DFT results

crystal, space group, system, functional, remark, result
cubic La2Pd2O7, "Fd-3m, No. 227", -, r²SCAN, -, maximum phonon frequency 592 1/cm; maximum longitudinal phonon frequency at the Gamma point 587 1/cm; phonon band centre 334 1/cm; first-moment Debye temperature 640 K; largest phonon DOS gap 66 1/cm; zero-point energy (ZPE) 62.0 meV/atom
monoclinic SrMgB2O5, "P21/c, No. 14", calculated at 600 K, r²SCAN, -, κ_lat (a axis) 1.1 W/(m·K); b-axis lattice thermal conductivity 1.8 W/(m·K); lattice thermal conductivity along [001] 1.7 W/(m·K)
orthorhombic digold trioxide (Au2O3), "Fdd2, No. 43", "Fe replacing Au, chemical potential limit: equilibrium with host decomposition phases", r²SCAN with HSE06 band edges, -, E_form at the VBM (q = +1) 0.16 eV; E_form at the VBM (q = 0) 1.19 eV; E_form at the VBM (q = -1) 4.12 eV
tetragonal ZrFeNi6, "P4/mmm, No. 123", -, MACE-MPA-0 (machine-learned potential), -, min. optical phonon freq. at Γ (imag. as negative) 128.6 1/cm
MgFe(CO3)2, P-1, at 600 K, r²SCAN+U, -, cutoff frequency for 50% of the phonon heat transport 120 1/cm; cutoff frequency for 90% of the phonon heat transport 268 1/cm
triclinic FeSi4As4, "P1, No. 1", "Te replacing As, Wyckoff position 1a (0.33, 0.23, 0.77)", r²SCAN with HSE06 band edges, further charges may be stable, E(−1/+1) - E_VBM 1.68 eV; E_CBM - E(−1/+1) 0.06 eV
Sc2Te3, Fddd, "(100) surface, 8.1 Å film", HSE06, -, computed minimum direct energy gap 1.247 eV
rhombohedral Tb7NiI12, "R-3, No. 148", -, r²SCAN+rVV10, -, EFG V_zz (Ni) -0.87 ×10²¹ V/m²; asymmetry parameter η of the Ni EFG tensor 0.06; magnitude of e²qQ/h at the Ni site 3.42 MHz; maximum nickel nuclear quadrupole resonance (NQR) frequency 1.71 MHz
cubic Pa(BH4)3, "Fm-3c, No. 226", -, r²SCAN, -, modulus of the Pa atomic spin moment with SO coupling 1.33 μ_B; total m_s (with SOC) 1.93 μB per formula unit
tetragonal La2Ag4Zn3In, "P-4m2, No. 115", -, r²SCAN, -, EFG V_zz (La) 4.87 ×10²¹ V/m²; asymmetry parameter η of the La EFG tensor 0.08; magnitude of e²qQ/h at the La site 24.3 MHz; maximum lanthanum nuclear quadrupole resonance (NQR) frequency 5.19 MHz; EFG V_zz (In) -9.83 ×10²¹ V/m²; asymmetry parameter η of the In EFG tensor 0.00
tetragonal thorium orthosilicate (ThSiO4), "I41/amd, No. 141", calculated at 600 K, r²SCAN, -, κ_lat (a axis) 6.8 W/(m·K); b-axis lattice thermal conductivity 6.8 W/(m·K); lattice thermal conductivity along [001] 8.5 W/(m·K)
MgZrCoNi, F-43m, -, r²SCAN, -, Zr 4d PDOS at E_F (states/eV/Zr atom) 0.57; Co 3d PDOS at E_F (states/eV/Co atom) 0.20; Ni 3d PDOS at E_F (states/eV/Ni atom) 0.35
tetragonal Sr5Cd3Sb3F7, "P4/nmm, No. 129", -, derived from HSE06 and from an estimate of the branch point (r²SCAN+rVV10), -, shifted branch-point energy relative to the valence band maximum -0.68 eV
cubic BaCuTiH6, "F-43m, No. 216", -, PBEsol, -, density of states within about 0.2 eV of the Fermi energy 0.857 states/eV per atom; DOS spin polarization near E_F 86.04 %; max. atomic spin moment m_s 0.805 μ_B
triclinic CsIn2PuCl6, "P1, No. 1", -, r²SCAN+rVV10, -, atomic volume 32.3 Å³/atom
rhombohedral ScZr2Ag6, "R-3m, No. 166", -, r²SCAN, -, Sc 3d PDOS at E_F (states/eV/Sc atom) 1.73; Zr 4d PDOS at E_F (states/eV/Zr atom) 1.48; Ag 4d PDOS at E_F (states/eV/Ag atom) 0.061